Calculated properties

At the r²SCAN level, tetragonal La2YSi2 [P4/mbm] shows an electrons per atom (filled shells, Si 3p) of 3.0 and a band centre from the Fermi level (filled shells, Si 3p) of -2.12 eV.

At the GGA-PBEsol level, Zr4V3CrGe4 [C2/m] shows a lowest optical phonon at the zone centre (negative if imaginary) of -26.84 cm⁻¹.

According to DD-RSH-CAM, Be2Mg2OTe3 [P-4m2] has a computed smallest direct gap of 2.171 eV.

According to HSE, Mn3FeB4 [Pm] (remark: doubtful) has a formation energy of -0.13 eV/atom.

According to r²SCAN, Gd2Zr2O7 [Pmm2] has a density of 6.88 g/cm³ and a cohesive energy of 7.33 eV/atom.

At the r²SCAN level, orthorhombic SrNi2In3 [Cmcm] shows a states at the Fermi level per eV per atom of its element (Sr 4d) of 0.52, a states at the Fermi level per eV per atom of its element (Ni 3d) of 0.73, a states at the Fermi level per eV per atom of its element (In 5s) of 0.037 and a states at the Fermi level per eV per atom of its element (In 5p) of 0.39.

At the MACE-MPA-0 (machine-learned potential) level, rhombohedral ZnCuSn2O6 [R3] shows a formation energy of -1.45 eV/atom.

At the r²SCAN+rVV10 level, hexagonal LiAsF6·3H2O [P63mc] shows a mean Bader basin volume (Li) of 2.9 Å³, a mean Bader basin volume (H) of 2.1 Å³, a mean Bader basin volume (As) of 5.0 Å³, a mean Bader basin volume (O) of 15.9 Å³ and a mean Bader basin volume (F) of 14.7 Å³.

According to r²SCAN, monoclinic ZnWO4 [P21/c] has a mean Bader charge (Zn) of 1.44 e, a mean Bader charge (W) of 3.17 e and a mean Bader charge (O) of -1.15 e.

At the r²SCAN+rVV10 level, AsP [P2/m] shows a volume of 22.0 Å³/atom.

According to r²SCAN+rVV10, Sr2Pd3Bi4 [Fmmm] has a unscreened plasma energy of free electrons of 2.93 eV, a least unscreened plasma energy over polarisations of 2.69 eV, a lowest plasmon of 11.11 eV, a sunlight absorbed by an opaque piece of 47 %, a daylight through a 10 nm film of 28 % and a width of hyperbolic range of 0.00 eV.

At the GGA-PBEsol level, monoclinic MoAs2 [C2/m] (ε = +4.5% along [001], all other strain components zero) shows a lowest optical phonon at the zone centre (negative if imaginary) of 124.0 cm⁻¹.

According to r²SCAN, SrZnOS [Pnma] has a field gradient Vzz (Sr) of 7.09 ×10²¹ V/m², a field gradient's asymmetry (Sr) of 0.61, a quadrupole coupling size (Sr) of 52.3 MHz, a highest NQR line (Sr) of 8.44 MHz, a field gradient Vzz (Zn) of -5.91 ×10²¹ V/m² and a field gradient's asymmetry (Zn) of 0.37.

At the r²SCAN+rVV10 level, P4/mmm FePt(100) on Pm-3n Nb3Te(110) shows a work of separation of 4.88 J/m², a shortest distance across of 2.62 Å and a contact potential of 1.37 eV.

According to r²SCAN, orthorhombic NbGaGe [Cmcm] has a unscreened plasma energy of free electrons of 3.04 eV, a least unscreened plasma energy over polarisations of 2.58 eV, a lowest plasmon of 18.39 eV, a sunlight absorbed by an opaque piece of 50 %, a daylight through a 10 nm film of 20 % and a width of hyperbolic range of 0.00 eV.

At the HSE level, cubic ZrPtCoAl [F-43m] (remark: not the ground state) shows a lowest optical phonon at the zone centre (negative if imaginary) of 146.6 cm⁻¹.

At the r²SCAN+rVV10 level, Th (110) [Fm-3m] on top of CdSe (11-20) [P63mc] (remark: this method failed a lab check: work of separation) shows a work of separation of 1.79 J/m².

According to r²SCAN+U, rhombohedral Cs4KLiFe2F12 [R-3m] has a shear modulus of 15.6 GPa, a Young's modulus of 40.8 GPa, a Poisson ratio of 0.30, a density of 4.25 g/cm³, a hydrostatic bulk modulus of 34.8 GPa and a universal anisotropy index of 0.09.

According to HSE, wurtzite CdSe [P63mc] has a lowest optical phonon at the zone centre (negative if imaginary) of 36.78 cm⁻¹.

According to r²SCAN, V3Ni2Si [Fd-3m] (no spin) has a shear modulus of 49.9 GPa and a Young's modulus of 138 GPa.

At the r²SCAN+U level, cubic Sr4MnTi3O12 [Im-3m] shows a gap slope with pressure of 38.3 meV/GPa, a computed gap slope with log volume of -7.22 eV, a log moment slope with log volume of 0.48 and a hydrostatic bulk modulus of 189 GPa.

At the r²SCAN+U level, orthorhombic NiTe2O5 [Pnma] shows a bulk modulus of 57 GPa.

At the r²SCAN+rVV10 level, monoclinic C4H6O2N2 [P21/c] shows a computed least direct gap of 5.08 eV.

According to r²SCAN, Sc4Ni2Rh [R-3m] has a bulk modulus of 97 GPa.

At the r²SCAN level, Co3Ni2 [R-3m] shows a shear modulus of 107 GPa, a Young's modulus of 276 GPa, a Poisson ratio of 0.29, a density of 9.20 g/cm³, a hydrostatic bulk modulus of 224 GPa and a universal anisotropy index of 1.2.

According to HSE06 + SOC, monoclinic CuSnSbSe3 [P21/m] has a undoped Seebeck coefficient (third, 300 K) of -20 μV/K, a undoped Seebeck coefficient (third, 600 K) of 4 μV/K and a undoped Seebeck coefficient (third, 900 K) of 20 μV/K.

At the PET-OMat-S+D3(BJ) (machine-learned potential) level, trigonal Al6Se5S [P3m1] (at 1 GPa) shows a volume of 23.2 Å³/atom.

According to r²SCAN+rVV10, SrGa2B2O7 [Cmcm] has a formation energy of -2.61 eV/atom.

According to r²SCAN, trigonal MgTiWO6 [P-31c] has an electron effective mass of 5.90 m_e.

At the r²SCAN level, cubic PbMg15Te16 [I-43m] shows a shear modulus of 11 GPa and a Young's modulus of 31 GPa.

At the HSE06 + SOC level, Ba2Cu2ThS5 [C2/m] shows a undoped conductivity over relaxation time (best conducting, 900 K) of 0.00025 ×10¹⁸ per Ω m s, a undoped conductivity over relaxation time (second, 900 K) of 0.00016 ×10¹⁸ per Ω m s and a undoped conductivity over relaxation time (third, 900 K) of 6.2e-05 ×10¹⁸ per Ω m s.

According to r²SCAN, rhombohedral Cs2Cu3SnF12 [R-3m] (remark: has imaginary modes; without LO-TO splitting) has a highest zone-center phonon of 569 cm-1.